DFT results

formula; symmetry; method; result
As3 La1 Zn3; P63/mmc; PBE; "unit cell volume (14 atoms) 322.4 Å³; volume per atom 23.03 Å³"
Ag2 Hg1 Si1 Te4; Pc; r²SCAN; unit cell volume (Z = 2) 505.1 Å³
Cs2NaYCl6; Fm-3m; PET-OMat-S+D3(BJ) (machine-learned potential); "unit cell volume 1233 Å³; number of formula units Z 4"
La1 P1 Se4; P21/m; HSE06+D3; "unit cell volume 321.2 Å³; number of formula units Z 2"